DFT results

r2SCAN meta-GGA run on MgMnSi in P4/nmm finished: cell volume (6 atoms) = 94.64 Å³
r2SCAN+D3(BJ) run on C₁₄H₁₆Cl₂N₂O₆ in P1̄ (remark: doubtful) finished: cell volume = 376.3 Å³, number of atoms in the cell = 40, volume per atom = 9.406 Å³